Formula & Space group & Case & Theory & Result \\
\hline
InSbSe$_{4}$ & #10 & - & r²SCAN+rVV10 & E$_{f}$ -0.34 eV per atom \\
Ba4CaPo5 & R-3m & - & r²SCAN+rVV10 & average Bader volume per Ba atom 30.2 Å3; average Bader volume per Ca atom 16.4 Å3; average Bader volume per Po atom 59.1 Å3 \\
TbAl3 & R-3m & - & r2SCAN & average Bader volume per Tb atom 18.0 Å3; average Bader volume per Al atom 19.9 Å3 \\
C$_{8}$H$_{15}$F$_{3}$N$_{4}$O$_{4}$ & #4 & - & r²SCAN+rVV10 & average Bader volume per C atom 6.0 Å3; average Bader volume per H atom 4.5 Å3; average Bader volume per O atom 17.6 Å3; average Bader volume per N atom 14.9 Å3; average Bader volume per F atom 15.0 Å3 \\
2D heterostructure GaS/ZrS$_{3}$ & - & - & HSE06 with r²SCAN's spin-orbit shift & computed band gap E$_{g}$ of the bottom layer 2.013 eV; computed band gap E$_{g}$ of the top layer 3.297 eV \\
Ba5Ge2Bi & I4/mcm & - & r2SCAN & Ge-site V$_{zz}$ 13.3 ×10²¹ V/m²; η$_{Q}$(Ge) 0.10; Ge quadrupolar coupling constant C$_{Q}$ (absolute value) 62.9 MHz; Ge NQR frequency ν$_{NQR}$ (highest line) 10.5 MHz; Bi-site V$_{zz}$ 15.9 ×10²¹ V/m²; η$_{Q}$(Bi) 0.00 \\
Ba2AgScO4 & P4/mmm & electrons & HSE06+SOC & S (600 K, doping 1e+18 cm⁻³) -694 uV/K; S (600 K, doping 1e+19 cm⁻³) -496 uV/K; S (600 K, doping 1e+20 cm⁻³) -299 uV/K; S (600 K, doping 1e+21 cm⁻³) -114 uV/K \\
scandium titanium aluminum carbide Sc$_{2}$TiAlC & #123 & - & r2SCAN & E$_{f}$ -0.65 eV per atom \\
tin platinum sulfide Sn$_{2}$PtS$_{6}$ & #12 & substitutional P on the S site (PS) (next to 1 Pt and 2 Sn), 1 in 18 & r²SCAN+D3(BJ) & substitutional energy 2.05 eV \\
KNa2NpCl6 & R3 & - & r²SCAN+rVV10 & energy above the convex hull 60 meV atom⁻¹; cohesive energy (E$_{coh}$) 3.88 eV per atom; density ρ 3.15 g/cm^3; formation energy per atom including spin-orbit coupling -2.262 eV per atom \\
vanadium germanide V$_{5}$Ge$_{3}$ & #140 & - & r²SCAN-L & magnetic moment per atom 0.00 μ_B/atom \\
AgInSeS & #9 & interstitial H atom (H$_{i}$) & r²SCAN+rVV10 with HSE06 band edges & E(+/0) - E$_{VBM}$ 1.21 eV; donor ionization energy (+/0) 0.01 eV \\